Computed values

formula, space group, theory, result
Nb₄WAl, C2/m, PBEsol, unit-cell volume (12 atoms) 203.9 Å³
RuRh3, P4/mmm, SevenNet-0 (machine-learned potential), unit-cell volume (4 atoms) 56.81 Å³
thortveitite-type manganous pyrophosphate, -, r2SCAN0, conventional cell volume 249.5 Å³; number of formula units Z 2; volume per atom 11.34 Å³
ordered ZrTe₀.₂₅Se₀.₇₅, I4mm, SevenNet-l3i5 (machine-learned potential), cell volume V 387.9 Å³; number of atoms in the cell 16
KCrF₆, R3̄, r2SCAN+U, volume of the conventional unit cell (hexagonal axes) 329.8 Å³; number of formula units Z 3
Heusler MnCo₂Sb, -, PBE, unit cell volume 217.9 Å³; number of atoms in the cell 16; volume per atom 13.62 Å³
Cs2TeI6, Fm-3m, B3LYP, volume of the unit cell (36 atoms) 1904 Å³; volume per atom 52.88 Å³
Ni₃In₂Se₂, R3̄m, r2SCAN+rVV10, volume of the conventional unit cell (hexagonal axes) 355.3 Å³; number of atoms in the cell 21
AgH₂OCl, Pmma, r2SCAN+D4, unit cell volume 135.6 Å³; number of atoms in the cell 10; volume per atom 13.56 Å³
aluminum orthophosphate, P2₁, LDA, unit cell volume (Z = 2) 172.2 Å³
Al₂Ge₂O₅, P3̄m1, LDA, cell volume V 95.52 Å³; number of formula units Z 1
Ta4ReSe10, Cm, BEEF-vdW, unit cell volume 702.8 Å³; number of atoms in the cell 30
Zr₂RuO₆, P1, r2SCAN, cell volume V 825.8 Å³; number of formula units Z 8
Ge₃Si, P4̄m2, PBEsol, unit cell volume 88.73 Å³; number of formula units Z 1; volume per atom 22.18 Å³
Rb₄ZnCdPbSn, Cm, PBEsol, unit-cell volume (Z = 2) 635.0 Å³
SbAs₃O₄F₄, P1, SevenNet-0+D3(BJ) (machine-learned potential), unit cell volume (12 atoms) 202.1 Å³
Sn₂ZnN, C2/m, PET-MAD-S 1.6 (machine-learned potential), volume of the conventional unit cell (Z = 2) 144.0 Å³; volume per atom 18.00 Å³
Ca₂InSbO₆, R3, r2SCAN, unit-cell volume (hexagonal axes) 383.1 Å³; number of atoms in the cell 30
WRe₂, Fmmm, PBEsol, cell volume V (Z = 4) 180.2 Å³
YSc₃AlN₅, Cm, PET-OMAD-S (machine-learned potential), unit cell volume (Z = 2) 225.7 Å³; volume per atom 11.29 Å³
LaIn₂Te₄, R3̄m, rev-vdW-DF2, "conventional cell volume (hexagonal axes, Z = 3) 803.0 Å³"
Hg5TeS4, P3m1, r2SCAN+rVV10, unit-cell volume 546.0 Å³; number of formula units Z 2
MnTiO₂, I4₁/amd, r2SCAN+U, unit cell volume 173.3 Å³; number of atoms in the cell 16
Na₃BrI₂, I4/mmm, PBEsol, unit cell volume (12 atoms) 368.6 Å³